[DFT (r2SCAN)] Mn2WAl in P4/mmm, #123: largest spin moment within a sphere = 2.66 μB, best other order less best altermagnet = -152 meV per magnetic atom
[DFT (r2SCAN)] Na3BiSiO4(CO3) in P2_1/m, #11: field gradient Vzz (C) = 4.11 ×10²¹ V/m², field gradient's asymmetry (C) = 0.10
[r2SCAN+rVV10] ScOI in C2/m, at 600 K: frequency below which heat is carried in 100 nm grains (50%) = 74 cm-1, frequency below which heat is carried in 100 nm grains (90%) = 475 cm-1
[r2SCAN+U+rVV10] Na4FeI6F in F-43m, #216: formation energy = -1.2 eV per atom